Sc3MgN in Pm-3m was studied in DFT-r2SCAN, where its conventional cell volume equals 91.85 Å³ and its number of atoms in the cell equals 5.